Calculations on GdAg3Br6 (C2) with r2SCAN+rVV10 yield a μ0M of 0.29 T.